MACE-MPA-0 (machine-learned potential) gives Zn7CuO8 (space group P4/mmm) a bulk modulus K of 180 GPa.
rVV10 gives Bi4Te4SeS (space group P2/m) (remark: doubtful: the gap is so narrow that the bands may be crossed or inverted) a calculated min. direct gap of 0.115 eV.
r²SCAN+rVV10 gives La3SnO (space group C2/m) a tin 5p occupation number per atom of 2.9, a Sn 5p-band center vs. E_F (occupied states) of -1.73 eV, an oxygen 2p occupation number per atom of 4.7 and an O 2p-band center vs. E_F (occupied states) of -5.25 eV.
GW (G0W0 from r²SCAN) gives bowieite (rhodium(III) sulfide) a Z_VBM of 0.75 and a QP weight at the CBM of 0.73.